Compound & Symmetry & Theory & Result \\
\hline
Al$_{7}$Au$_{2}$Sr$_{3}$ & R$\bar{3}$m & PBEsol & conventional cell volume (hexagonal axes) 766.1 Å³; number of formula units Z 3; volume per atom 21.28 Å³ \\
Al$_{2}$Mo$_{3}$Nb$_{3}$ & Pmm2 & r2SCAN & conventional cell volume (Z = 1) 129.8 Å³; volume per atom 16.22 Å³ \\
Al$_{3}$Ni & P$\bar{1}$ & PET-OMat-S (machine-learned potential) & conventional cell volume 56.58 Å³; number of atoms in the cell 4; volume per atom 14.14 Å³ \\
Co$_{2}$FeRh & I$\bar{4}$m2 & PET-OMat-S (machine-learned potential) & conventional cell volume (Z = 2) 96.74 Å³ \\
MnO$_{2}$Sr & P2/c & r2SCAN & conventional cell volume (8 atoms) 118.6 Å³ \\
ordered NiSi$_{0.25}$Ge$_{0.75}$ & Pm & PBE & conventional cell volume 106.8 Å³; number of atoms in the cell 8 \\
Ni$_{4}$Y$_{3}$Zn$_{2}$ & C2/m & r2SCAN+rVV10 & conventional cell volume (18 atoms) 303.1 Å³ \\
Cd$_{2}$Pt$_{3}$ & C2/m & optB88-vdW & conventional cell volume 172.2 Å³; number of atoms in the cell 10; volume per atom 17.22 Å³ \\
Ag$_{2}$HgS$_{2}$Se$_{2}$Sn & Fmm2 & HISS+SOC & conventional cell volume 835.1 Å³; number of atoms in the cell 32 \\
MoN$_{2}$Ti & P3m1 & PBEsol & conventional cell volume (Z = 3) 115.3 Å³ \\
Mg2NbPd3 & P4/mmm & PBEsol & conventional cell volume (Z = 1) 93.12 Å³ \\
AlCuNi & Pmmm & PET-OMat-S (machine-learned potential) & conventional cell volume 43.15 Å³; number of formula units Z 1; volume per atom 14.38 Å³ \\
AsSi$_{15}$Tl & P3m1 & r2SCAN & conventional cell volume (17 atoms) 365.2 Å³; volume per atom 21.48 Å³ \\
SnTi$_{2}$ & P6$_{3}$/mmc & PET-MAD-S 1.6 (machine-learned potential) & conventional cell volume 108.9 Å³; number of formula units Z 2 \\
AlClS & P2$_{1}$/m & r2SCAN+D3(BJ) & conventional cell volume 144.8 Å³; number of atoms in the cell 6; volume per atom 24.14 Å³ \\
As$_{2}$Mg$_{2}$NiRu & Ibam & r2SCAN & conventional cell volume (Z = 4) 389.3 Å³ \\
CCoMgNi$_{2}$ & P4/mmm & PBEsol & conventional cell volume (Z = 1) 52.94 Å³ \\
C$_{2}$InSY$_{4}$ & P$\bar{6}$m2 & r2SCAN & conventional cell volume (8 atoms) 169.7 Å³; volume per atom 21.21 Å³ \\
Ba$_{16}$O$_{15}$Te & Im$\bar{3}$m & r2SCAN0 & conventional cell volume (Z = 2) 1437 Å³ \\
PdRuSc$_{2}$ & P4/mmm & PET-MAD-S 1.6 (machine-learned potential) & conventional cell volume (Z = 1) 67.93 Å³; volume per atom 16.98 Å³ \\
Nb3Cu & Cmmm & r2SCAN & conventional cell volume (Z = 2) 131.8 Å³; volume per atom 16.48 Å³ \\
ScSe & P6$_{3}$/mmc & r2SCAN+rVV10 & conventional cell volume (Z = 2) 82.13 Å³ \\
Hf2InC MAX phase & P63/mmc & r2SCAN & conventional cell volume (8 atoms) 140.2 Å³; volume per atom 17.53 Å³ \\
C10H12Br4Cl2CuN2O & P-1 & r2SCAN+rVV10 & conventional cell volume 860.2 Å³; number of atoms in the cell 64 \\